{"formula": "Mg6SeS5", "sg": "C2/m", "case": "interstitial Se", "xc": "DD-RSH-CAM", "remark": "further charges may be stable", "(2+/0) thermodynamic transition level above the valence band edge [eV]": 0.76, "(2+/0) thermodynamic transition level below the conduction band edge [eV]": 3.37, "(0/2−) thermodynamic transition level above the valence band edge [eV]": 3.89, "(0/2−) thermodynamic transition level below the conduction band edge [eV]": 0.24}
{"formula": "Ga₂O₃", "case": "migration of the Cl_O–V_O pair, β-phase, charge state +1", "xc": "RPA+ on r2SCAN's orbitals", "remark": "this method missed its lab check", "activation energy for migration along [0 1 0] [eV]": 3.99}
{"formula": "LiCoPO₄", "sg": "C2/c, #15", "case": "evaluated at temperature T = 300 K", "xc": "r2SCAN+U", "a-axis κph within one 100 nm crystallite [W/m-K]": 5.7, "κL along b in a single 100 nm grain [W/m-K]": 4.9, "κL ∥ c (within one 100 nm grain) [W/m-K]": 5.5}
{"formula": "C₇H₁₂AgNO₃S", "sg": "C2, #5", "xc": "r2SCAN+rVV10", "electron occupation of the 2p subshell per nitrogen atom": 3.8, "occupied N 2p band center relative to the valence band maximum [eV]": -5.89, "electron occupation of the 1s subshell per hydrogen atom": 0.6, "occupied H 1s band center relative to the valence band maximum [eV]": -5.98, "electron occupation of the 3p subshell per sulfur atom": 3.9, "occupied S 3p band center relative to the valence band maximum [eV]": -3.63}
{"formula": "ordered ZnSn₀.₅Si₀.₅P₂", "sg": "I4̄, #82", "case": "Sn_Zn, Wyck. 2a, frac. coords. 0 0 0", "xc": "DFT-HSE06", "(2+/+) thermodynamic transition level above the valence band edge [eV]": 1.55, "(2+/+) thermodynamic transition level below the conduction band edge [eV]": 0.40, "(+/0) thermodynamic transition level above the valence band edge [eV]": 1.62, "(+/0) thermodynamic transition level below the conduction band edge [eV]": 0.32}
{"formula": "ordered Cd₀.₅Hg₀.₅BeTe₂", "sg": "P3m1, #156", "xc": "GW (G₀W₀@r2SCAN)", "calculated energy gap [eV]": 1.48}
{"formula": "GaAs", "case": "Si_Ga–B_Ga", "xc": "DFT-HSE06", "E_bind ((B_Ga-Si_Ga)⁺ formed from B_Ga⁰ + Si_Ga⁺, positive = bound) [eV]": -0.05}
{"formula": "BaIrAl₃", "sg": "Imma, #74", "xc": "DFT-r2SCAN", "avg. Bader charge (Ba) [e]": 1.14, "avg. Bader charge (Ir) [e]": -5.01, "avg. Bader charge (Al) [e]": 1.29}
{"formula": "ordered Ta₂W₀.₅Mo₀.₅", "case": "thin film exposing the (110) face, approximately 9 Å thick", "xc": "DFT-PBEsol", "cell length a [Å]": 4.547, "b lattice parameter [Å]": 9.774, "mean distance to the closest neighbouring atom [Å]": 2.685, "distance between the outermost atomic planes [Å]": 6.676}
{"formula": "AuPS₂", "sg": "Pm, #6", "case": "(100) in-plane biaxial strain of +2%", "xc": "r2SCAN+D4", "cell volume per atom [A^3/atom]": 22.7}
{"formula": "ordered W₀.₆Mo₀.₄Ru", "sg": "P4/mmm, #123", "case": "at the lattice parameters of Nb₃Mo₂Ru₅", "xc": "OFR2", "D(E) averaged from about 0.2 eV below to about 0.2 eV above EF [states/eV per atom]": 1.084}
{"formula": "LaScHfIr₂", "sg": "I4̄m2, #119", "xc": "DFT-r2SCAN", "electron occupation of the 5d subshell per lanthanum atom": 2.1, "occupied La 5d band centre relative to EF [eV]": -2.55, "electron occupation of the 4f subshell per lanthanum atom": 0.2, "occupied La 4f band centre relative to EF [eV]": -2.18, "electron occupation of the 3d subshell per scandium atom": 1.8, "occupied Sc 3d band centre relative to EF [eV]": -2.35}
{"formula": "RuO2", "sg": "Pa-3", "xc": "PBEsol+DMFT", "highest long-lived on-site d-electron moment in the paramagnetic (PM) phase [μB]": 0.479, "instantaneous d-shell moment (maximum over sites) [μB]": 1.664}
{"formula": "Na₂LaBiSe₄", "sg": "P2/m, #10", "xc": "r2SCAN with spin–orbit coupling", "spin-orbit-induced spin splitting in the valence band [meV]": 0.00, "valence-band spin-splitting coefficient α [eV Å]": 0.00, "CB spin splitting [meV]": 0.00, "spin-splitting parameter α of the conduction band [eV Å]": 0.00}
{"formula": "Fr2KInCl6", "sg": "Fm-3m", "xc": "HSEsol", "formation enthalpy [eV atom⁻¹]": -1.82}
{"formula": "Cs₂SnPoSe₂", "sg": "C2/m, #12", "xc": "r2SCAN+rVV10", "electron occupation of the 5p subshell per cesium atom": 6.0, "occupied Cs 5p band center relative to the valence band maximum [eV]": -8.28, "electron occupation of the 5s subshell per tin atom": 1.3, "occupied Sn 5s band center relative to the valence band maximum [eV]": -7.62, "electron occupation of the 5p subshell per tin atom": 2.1, "electron occupation of the 6p subshell per polonium atom": 4.7}
{"formula": "Pnma TlAgTe (100) on top of R3̄ MgPdF₆ (011̄2)", "xc": "r2SCAN+rVV10", "interfacial work of separation [J/m2]": 0.650, "minimum distance across the interface d_min [Å]": 2.44, "interface dipole [eV]": -3.29}
{"formula": "Li(O2)4", "sg": "R-3m", "xc": "r2SCAN+rVV10", "partial DOS of O 2p states at EF per eV and O atom": 0.028}
{"formula": "DyCuOTe", "sg": "P4/nmm, #129", "xc": "SevenNet-l3i5 (machine-learned potential)", "elastic constant C44 [GPa]": 3.05, "highest phonon frequency at q = 0 for the cell used in the calculation [cm-1]": 458.8, "ν (Hill average)": 0.408}
{"formula": "Na2CeMgS4", "sg": "P2/m", "xc": "r2SCAN shifted to the HSE06 gap", "calculated absorption onset energy minus bandgap [eV]": 0.13, "photon energy at which the direct absorption coefficient reaches 10 μm⁻¹ [eV]": 2.59, "direct contribution to the absorption coefficient at 589 nm [per μm]": 0.00, "ideal solar cell efficiency η (thickness L = 0.5 μm, direct absorption) [%]": 13.7}
{"formula": "CdHgSe2", "sg": "P3m1", "xc": "DFT-PBEsol", "minimum optical phonon frequency ω_min at the Γ point (imaginary modes negative) [cm-1]": 20.49}
{"formula": "YCoSi₂", "sg": "Cmcm, #63", "xc": "DFT-r2SCAN", "line resistivity at 8 nm linewidth and 300 K (square cross-section, r2SCAN with any spin-orbit coupling correction) [μΩ-cm]": 23.1, "Drude momentum relaxation time of electrons at 300 K in r2SCAN, with any spin-orbit coupling correction included [fs]": 9.1, "electrical resistivity due to phonon scattering at 77 K in the Ziman approximation, using r2SCAN with any correction for spin-orbit interaction [μΩ-cm]": 3.41, "ωp (r2SCAN + SOC correction, if any) [eV]": 4.70, "phonon-limited TCR at 300 K (r2SCAN, including any SOC correction) [% per K]": 0.377, "maximum-to-minimum directional resistivity ratio from r2SCAN with any spin-orbit coupling correction": 4.67}
{"formula": "Pd8SnP2", "sg": "C2/m", "xc": "DFT-r2SCAN", "volume-normalized absorption cross section of a small nanosphere in water (400–700 nm) [μm²/μm³]": 21, "volume-normalized absorption cross section of a small nanosphere in water (700–1350 nm) [μm²/μm³]": 5.5}
{"formula": "P4₂/mnm tin dioxide (101) on top of P4₂/mnm titanium dioxide (100)", "xc": "r2SCAN+rVV10", "interfacial work of separation [J/m2]": 2.75, "minimum distance across the interface d_min [Å]": 1.99, "interface dipole [eV]": 0.00533}